Simulation summary

When La₆Sn₂CN (#225) is calculated with DFT (r2SCAN), the Fermi-level DOS including spin-orbit effects is 0.56 per eV per atom.
When a (101)-oriented chalcopyrite lithium gallium telluride surface (#122) is calculated with r²SCAN+rVV10, the γ_surf is 0.47 J/m2.
We ran r²SCAN+U on Na2Li3FeO4 (Pnnm) and found that its Na root mean square displacement (1D RMSD) at 0 K is 0.068 Å, its Li root mean square displacement (1D RMSD) at 0 K is 0.079 Å, its Fe root mean square displacement (1D RMSD) at 0 K is 0.040 Å and its O root mean square displacement (1D RMSD) at 0 K is 0.060 Å.
We ran DFT-PBEsol on Cd₆BeS₇ (#160) and found that its average electron effective mass is 0.14 m_e.